Q: What does PBEsol give for trigonal ordered In₀.₅Ga₀.₅P (P3m1, no. 156) (superlattice period 3 + 3)?
A: The shear modulus (Hill average) is 39.07 GPa, the Young's modulus (Hill average) is 99.51 GPa, the Poisson's ratio (Hill average) is 0.274, the Vickers hardness (empirical estimate) is 5.899 GPa, the longitudinal speed of sound in a polycrystal is 5.272 km/s and the transverse speed of sound in a polycrystal is 2.943 km/s.

Task: estimate the PBEsol result for triclinic In₃Bi₃Te₂Se₄ (P1, no. 1).
Answer: shear modulus (Hill average) 9.94 GPa, Young's modulus (Hill average) 26.86 GPa, highest zone-centre vibration of the computed cell 139.9 cm⁻¹, energy of mixing from InBiTe2 and InBiSe2 in the R3m structure 11.55 meV/atom, Poisson's ratio (Hill average) 0.351 and longitudinal speed of sound in a polycrystal 2.474 km/s

Task: estimate the MACE-MPA-0 (machine-learned potential) result for CaLa2MnO6 (R-3).
Answer: shear modulus (Hill average) 39.86 GPa, Young's modulus (Hill average) 108.1 GPa, elastic constant C11 213.2 GPa, elastic constant C12 89.51 GPa, elastic constant C13 77.10 GPa and elastic constant C33 214.7 GPa

Q: What does PBEsol give for rhombohedral Cd₃Hg₂SeTe₄ (R3m, no. 160)?
A: The shear modulus (Hill average) is 13.93 GPa, the Young's modulus (Hill average) is 37.71 GPa, the elastic constant C11 is 66.11 GPa, the elastic constant C12 is 34.10 GPa, the elastic constant C13 is 29.29 GPa and the elastic constant C33 is 69.14 GPa.

Q: What does AM05 give for cubic CdSiF₆ (Fm3̄m, no. 225)?
A: The shear modulus (Hill average) is 25.69 GPa, the Young's modulus (Hill average) is 69.56 GPa, the elastic constant C11 is 174.8 GPa, the elastic constant C12 is 31.66 GPa and the elastic constant C44 is 10.75 GPa.